Calculated properties

Q: What does GGA-PBE give for hexagonal LiMn6Ge6 (space group P6/mmm, no. 191)?
A: The conventional cell volume (13 atoms) is 184.5 Å³.

Task: estimate the r²SCAN result for Ca2YN2 (space group P-3m1).
Answer: conventional cell volume 99.65 Å³ and number of atoms in the cell 5

Task: estimate the LDA+U result for tetragonal GdGaAl3 (space group I4mm, no. 107).
Answer: conventional cell volume (Z = 2) 187.0 Å³ and volume per atom 18.70 Å³

Task: estimate the GGA-PBE result for rhombohedral AlTaCSi (space group R3m, no. 160).
Answer: conventional cell volume (hexagonal axes) 159.9 Å³, number of formula units Z 3 and volume per atom 13.32 Å³

Task: estimate the r2SCAN0 result for orthorhombic CsOH (space group Cmc21, no. 36).
Answer: conventional cell volume (12 atoms) 220.0 Å³

Task: estimate the r²SCAN result for orthorhombic SrCaZnO3 (space group Cmcm, no. 63).
Answer: conventional cell volume 367.0 Å³ and number of atoms in the cell 24

Q: What does r2SCAN+D3(BJ) give for monoclinic C4H9PO4Se (space group Pc, no. 7)?
A: The conventional cell volume (38 atoms) is 419.6 Å³.

Q: What does r2SCAN+U give for monoclinic Tl2CuF8 (space group C2/m, no. 12)?
A: The conventional cell volume (Z = 2) is 289.1 Å³.

Task: estimate the PET-OMAD-S (machine-learned potential) result for Ga3P2Sb (space group I-4m2).
Answer: conventional cell volume 271.7 Å³ and number of formula units Z 2

Task: estimate the r²SCAN result for cubic Sr5Cu6O8 (space group Im-3m, no. 229).
Answer: conventional cell volume 1113 Å³ and number of formula units Z 4

Q: What does PET-OMat-S (machine-learned potential) give for orthorhombic SrCo5P2 (space group Immm, no. 71)?
A: The conventional cell volume (Z = 2) is 212.0 Å³.

Q: What does r2SCAN+rVV10 give for tetragonal GeSi3C4 (space group I-42m, no. 121)?
A: The conventional cell volume is 170.7 Å³, the number of formula units Z is 2 and the volume per atom is 10.67 Å³.

Q: What does PBE+D3 give for hexagonal InGaS2 (space group P-6m2, no. 187)?
A: The conventional cell volume is 193.1 Å³ and the number of formula units Z is 2.

Q: What does PET-MAD-S 1.6 (machine-learned potential) give for hexagonal CuTe (space group P63/mmc, no. 194)?
A: The conventional cell volume (Z = 6) is 300.1 Å³ and the volume per atom is 25.01 Å³.

Task: estimate the GGA-PBEsol result for orthorhombic In2Ga3BSb6 (space group Pmm2, no. 25).
Answer: conventional cell volume 341.2 Å³ and number of formula units Z 1

Task: estimate the r²SCAN result for trigonal Gd2HgO4 (space group P-3m1, no. 164).
Answer: conventional cell volume 115.8 Å³ and number of formula units Z 1